Within PBEsol, Tl₃InTe₂ (Cm) is found to have a unit cell volume (Z = 4) of 802.9 Å³ and a volume per atom of 33.45 Å³.

Within r²SCAN+D3(BJ), CdAlCl₄ (P1̄) is found to have a unit cell volume of 320.4 Å³ and a number of formula units Z of 2.

Within r2SCAN, NiIn₂ (I4/mmm) is found to have a unit cell volume (12 atoms) of 233.6 Å³.

Pd2Ga (P-1) was studied in PET-OMat-S (machine-learned potential), where its unit cell volume (6 atoms) equals 90.93 Å³.

Au₃Tl₂InO₆ (C2/m) was studied in r²SCAN+D3(BJ)-ATM, where its unit cell volume (Z = 2) equals 375.8 Å³.

Y₂AlGe (Amm2) was studied in r2SCAN, where its unit cell volume (8 atoms) equals 190.5 Å³.

CuCAsS (R3m) was studied in PBEsol, where its unit cell volume (hexagonal axes, Z = 3) equals 241.3 Å³ and its volume per atom equals 20.11 Å³.

RuRhPt₄Al₆ (I4/mmm) was studied in rev-vdW-DF2, where its unit cell volume (Z = 2) equals 341.2 Å³ and its volume per atom equals 14.22 Å³.

Te (tellurium) (Pm3̄m) was studied in optB88-vdW, where its unit cell volume equals 33.60 Å³ and its number of atoms in the cell equals 1.

Within r2SCAN, Ag2Au4Sn (Cmmm) is found to have a unit cell volume of 279.7 Å³, a number of formula units Z of 2 and a volume per atom of 19.98 Å³.

NbRh₇ (Fm3̄m) was studied in PBEsol, where its unit cell volume (32 atoms) equals 444.7 Å³.

Within PBEsol, Hf₃In (Pm3̄n) is found to have a unit cell volume of 167.7 Å³, a number of atoms in the cell of 8 and a volume per atom of 20.96 Å³.